First-principles data

Ni4HfP2 [P4_2/mnm] was studied in DFT-PBE, where its magnetic moment equals 0.00 μB per formula unit.